Formula & Space group & Case & Functional & Remark & Result \\
\hline
Mn2FeSn3 & Cmmm & - & optB86b-vdW+SOC & - & N(E) within ~0.2 eV of EF 0.504 states/eV per atom; maximum spin magnetic moment on a single atom 2.178 μB; magnitude of the largest atomic orbital magnetic moment 0.061 μB \\
monoclinic Al5Cu3 & C2/m, no. 12 & under 16 GPa & DFT (r2SCAN) & - & N(E) within ~0.2 eV of EF 0.298 states/eV per atom \\
tetragonal Cu4Ni4Rh (001) & I4/mmm, no. 139 & slab thickness = 5.3 Å & DFT (r2SCAN) & - & N(E) within ~0.2 eV of EF 0.893 states/eV per atom; spin polarization P close to the Fermi level -65.78 %; maximum spin magnetic moment on a single atom 0.813 μB \\
NiTe & R-3m & -1% uniaxial strain along [1-100] & HSE12s+SOC & - & N(E) within ~0.2 eV of EF 0.528 states/eV per atom; ⟨vF⟩ 6.410 10⁵ m/s \\
Ru4GeSi & P4/mmm & on the lattice of Pt4GeSi & DFT (r2SCAN) & - & N(E) within ~0.2 eV of EF 1.380 states/eV per atom; orientationally averaged unscreened plasma frequency 6.518 eV; intraband plasma energy for polarisation parallel to the basal plane 7.021 eV; bare c-axis plasma frequency ωp,c 5.373 eV; ρ × λ (directional average) 5.466 10⁻¹⁶ Ω m²; product of resistivity and electron mean free path in the ab plane 4.768 10⁻¹⁶ Ω m² \\
orthorhombic Al4NiPdRu4 & Amm2, no. 38 & uniaxially strained by -1.5% along [001] & DFT (r2SCAN) & - & N(E) within ~0.2 eV of EF 0.989 states/eV per atom; E(ε) − E(0) 1.350 meV per atom; uniaxial stress σ (positive in tension) -2.271 GPa \\
orthorhombic chromium monocarbide (CrC) & Cmcm, no. 63 & in the unit cell of CrB & DFT-PBEsol & - & N(E) within ~0.2 eV of EF 0.767 states/eV per atom; ⟨vF⟩ 3.100 10⁵ m/s \\
CuFeSb & R3m & (11-20) surface, 6.1 Å film & SOGGA & doubtful: the cells may differ in a second way, such as a distortion that only some of them made, so their differences needn't come from the stated change & N(E) within ~0.2 eV of EF 0.444 states/eV per atom; spin polarization P close to the Fermi level -21.66 %; maximum spin magnetic moment on a single atom 2.602 μB \\
hexagonal Pb2Pd6Sc & P-62m, no. 189 & - & DFT (r2SCAN) & - & N(E) within ~0.2 eV of EF 0.260 states/eV per atom; polycrystalline shear modulus in the Voigt-Reuss-Hill approximation 32.82 GPa; polycrystalline Young's modulus (Hill) 90.23 GPa; C11 184.4 GPa; C12 109.1 GPa; C13 95.06 GPa \\
Ti2N & Pnnm & on the lattice of Zr2N & rev-vdW-DF2 & - & N(E) within ~0.2 eV of EF 0.668 states/eV per atom \\
CaPdRhGe2 & I-4m2 & - & DFT-PBEsol & - & N(E) within ~0.2 eV of EF 0.553 states/eV per atom; polycrystalline shear modulus in the Voigt-Reuss-Hill approximation 42.24 GPa; polycrystalline Young's modulus (Hill) 112.0 GPa; C11 151.0 GPa; C12 68.88 GPa; C13 92.44 GPa \\
tetragonal AgAu & P4/nmm, no. 129 & - & hybrid DFT (HSE06) & - & N(E) within ~0.2 eV of EF 0.249 states/eV per atom \\
hexagonal FeSb2Ta6 & P-62m, no. 189 & - & DFT-PBEsol & - & N(E) within ~0.2 eV of EF 0.599 states/eV per atom; polycrystalline shear modulus in the Voigt-Reuss-Hill approximation 72.99 GPa; polycrystalline Young's modulus (Hill) 194.9 GPa; C11 307.7 GPa; C12 164.7 GPa; C13 142.3 GPa \\
C54 niobium disilicide & - & - & AM05 & - & N(E) within ~0.2 eV of EF 0.333 states/eV per atom \\
tetragonal NbSb2Sn2Zr & P4mm, no. 99 & - & DFT-PBEsol & - & N(E) within ~0.2 eV of EF 0.321 states/eV per atom; polycrystalline shear modulus in the Voigt-Reuss-Hill approximation 69.11 GPa; polycrystalline Young's modulus (Hill) 170.5 GPa; C11 177.9 GPa; C12 88.14 GPa; C13 50.70 GPa \\
Ba2AlO4 & I4/mmm & - & hybrid DFT (HSE06) & - & N(E) within ~0.2 eV of EF 0.611 states/eV per atom; polycrystalline shear modulus in the Voigt-Reuss-Hill approximation 48.48 GPa; polycrystalline Young's modulus (Hill) 124.2 GPa; C11 150.5 GPa; C12 88.49 GPa; C13 55.81 GPa \\
NiRhAl2 & Fm-3m & - & hybrid DFT (HSE06) & - & N(E) within ~0.2 eV of EF 0.463 states/eV per atom; ⟨vF⟩ 6.401 10⁵ m/s; C11 165.5 GPa; C12 203.0 GPa; C44 111.9 GPa \\
tetragonal CoNi2Ti & P4/mmm, no. 123 & - & DFT (r2SCAN) & - & N(E) within ~0.2 eV of EF 0.467 states/eV per atom; ⟨vF⟩ 2.247 10⁵ m/s; spin polarization P close to the Fermi level -87.21 %; polycrystalline shear modulus in the Voigt-Reuss-Hill approximation 112.4 GPa; polycrystalline Young's modulus (Hill) 285.0 GPa; C11 295.8 GPa \\
tetragonal BaP2Ti2 & I4/mmm, no. 139 & - & DFT-PBEsol & - & N(E) within ~0.2 eV of EF 0.873 states/eV per atom; polycrystalline shear modulus in the Voigt-Reuss-Hill approximation 34.40 GPa; polycrystalline Young's modulus (Hill) 87.97 GPa; C11 101.5 GPa; C12 68.25 GPa; C13 40.17 GPa \\
tetragonal AlNi5Se2 & I4/mmm, no. 139 & (001)-plane biaxial strain: +0.75% & rev-vdW-DF2 & - & N(E) within ~0.2 eV of EF 0.587 states/eV per atom; E(ε) − E(0) 0.728 meV per atom; mean in-plane stress σ∥ (positive = tensile) 1.078 GPa \\
LaFeSi2 & Cmcm & (100) surface, 4.1 Å film & hybrid DFT (HSE06) & - & N(E) within ~0.2 eV of EF 0.521 states/eV per atom \\
cubic Co4ScZn & F-43m, no. 216 & - & PBEsol+SOC & - & N(E) within ~0.2 eV of EF 1.288 states/eV per atom; maximum spin magnetic moment on a single atom 1.278 μB; magnitude of the largest atomic orbital magnetic moment 0.108 μB \\
Mo3Pd5 & Pmm2 & - & DFT-PBEsol & - & N(E) within ~0.2 eV of EF 0.833 states/eV per atom \\
orthorhombic MoNi5 & Cmmm, no. 65 & - & r2SCAN+SOC & - & N(E) within ~0.2 eV of EF 0.876 states/eV per atom \\
tetragonal As2Au2Sr & I4/mmm, no. 139 & in the unit cell of SrPd2As2 & DFT (r2SCAN) & - & N(E) within ~0.2 eV of EF 0.346 states/eV per atom \\
tetragonal Ga2SbSe4 & I4/m, no. 87 & in the unit cell of Ga2SbS4 & DFT (r2SCAN) & - & N(E) within ~0.2 eV of EF 0.540 states/eV per atom \\
orthorhombic AlPt5Zn2 (100) & Pbam, no. 55 & slab thickness = 5.4 Å & r2SCAN+SOC & doubtful & N(E) within ~0.2 eV of EF 0.481 states/eV per atom \\
tetragonal LaNiO2 & P4/mmm, no. 123 & (001)-plane biaxial strain: -2.4% & HSEsol & - & N(E) within ~0.2 eV of EF 0.081 states/eV per atom; spin polarization P close to the Fermi level 65.56 %; maximum spin magnetic moment on a single atom 0.944 μB \\
monoclinic Hf2Se4Te2Ti & C2/m, no. 12 & - & optB86b-vdW & - & N(E) within ~0.2 eV of EF 0.276 states/eV per atom \\
trigonal Al2Au3Ca2Pd & P3m1, no. 156 & - & vdW-DF3-opt2 & - & N(E) within ~0.2 eV of EF 0.471 states/eV per atom \\
tetragonal RuScZn2 & I4/mmm, no. 139 & in the unit cell of YRuZn2 & HSEsol & - & N(E) within ~0.2 eV of EF 0.345 states/eV per atom; ⟨vF⟩ 6.918 10⁵ m/s \\
tetragonal At3Ga2 & I41/amd, no. 141 & (110)-plane biaxial strain: +0.75% & SCAN+rVV10 & doubtful & N(E) within ~0.2 eV of EF 0.121 states/eV per atom \\